Simulation summary

| formula | symmetry | functional | result |
|---|---|---|---|
| Mo4Se7Te | Pm | PBE+D3(BJ) | unit cell volume (12 atoms) 242.8 Å³ |
| LiMo2SbO8 | #15 | r2SCAN meta-GGA | unit cell volume (48 atoms) 585.6 Å³ |
| InGa2AlO6 | P1 | MACE-MPA-0 (machine-learned potential) | unit cell volume (10 atoms) 114.0 Å³ |
| Be2SeS | #115 | r2SCAN meta-GGA | unit cell volume 63.08 Å³; number of atoms in the cell 4; volume per atom 15.77 Å³ |